[PET-OMat-S (machine-learned potential)] SrCaNI (P-6m2), P3m1 ordering, 100% unlike pairs: energy relative to the P63mc order = 0.374 meV/atom